Calculated properties

According to rMS-RPBEl, Al4NiSi2Y2 (I4/mmm, no. 139) has a unit-cell volume (18 atoms) of 326.8 Å³. At the r²SCAN level, Al6P2Sb3As (Cm) shows a conventional cell volume of 601.5 Å³ and a number of atoms in the cell of 24. According to r²SCAN, AuCa4Cd2Hg (P4/mmm, no. 123) has a unit-cell volume of 210.2 Å³ and a number of formula units Z of 1. At the PET-MAD-S 1.6 (machine-learned potential) level, BaIn5Y4 (P4/mmm, no. 123) shows a unit cell volume of 285.6 Å³, a number of atoms in the cell of 10 and a volume per atom of 28.56 Å³. According to GGA-PBEsol, As3Ga6InN4 (R3m, no. 160) has a volume of the conventional unit cell (hexagonal axes, 42 atoms) of 690.0 Å³ and a volume per atom of 16.43 Å³. At the PET-OMat-S (machine-learned potential) level, NbRuRhGa (P4mm) shows a unit cell volume of 60.22 Å³ and a number of formula units Z of 1. At the r²SCAN level, Na4O3Pb (Cc, no. 9) shows a unit cell volume of 546.1 Å³ and a number of atoms in the cell of 32. According to rev-vdW-DF2, Ge2SnTe3 (P21/m, no. 11) has a unit cell volume (Z = 2) of 360.3 Å³. At the LDA level, KTlI2 (P-3m1) shows a cell volume V of 158.0 Å³, a number of formula units Z of 1 and a volume per atom of 39.50 Å³. According to GGA-PBEsol, CaCu2O3 (Pmmn, no. 59) has a unit cell volume of 145.0 Å³ and a number of formula units Z of 2. According to r2SCAN+U, Ca3Mn2W2O12 (P1) has a conventional cell volume of 225.9 Å³ and a number of formula units Z of 1. According to r2SCAN+rVV10, Ce6RuTe2 (P-62m, no. 189) has a unit cell volume (9 atoms) of 250.7 Å³ and a volume per atom of 27.86 Å³.